Calculated properties

ZnS0.6875Te0.3125/ZnSe on ZnSe(001) / HSE06 + SOC / theoretical band gap Eg of ZnSe 2.323 eV